DFT results

Within r2SCAN+rVV10, La5Bi4As (I4/mmm) is found to have a sunlight absorbed by an opaque piece of 61 %, a daylight through a 10 nm film of 38 %, a width of hyperbolic range of 0.00 eV and a mean interband ε2 from 800 to 2500 nm of 11.

Within r2SCAN+rVV10, Sn2GeSe3 (Immm) is found to have a sunlight absorbed by an opaque piece of 38 %, a daylight through a 10 nm film of 8 %, a width of hyperbolic range of 0.00 eV and a mean interband ε2 from 800 to 2500 nm of 26.

SrSbAs (Cm) was studied in r2SCAN+rVV10, where its sunlight absorbed by an opaque piece equals 60 %, its daylight through a 10 nm film equals 32 %, its width of hyperbolic range equals 0.00 eV and its mean interband ε2 from 800 to 2500 nm equals 10.